Calculated properties

r²SCAN run on PuNi3-type PrNi₃ (remark: metallic, and in good metals electrons carry most of the heat) finished: B/G = 2.70, speed of longitudinal sound waves = 4.70 km s⁻¹, shear wave velocity = 2.34 km s⁻¹, mean sound velocity v_m = 2.63 km s⁻¹, Θ_D = 317 K, κ_min = 0.86 W m⁻¹ K⁻¹
LDA run on Ti2Ta5W (C2) finished: calculated band gap = 0.00 eV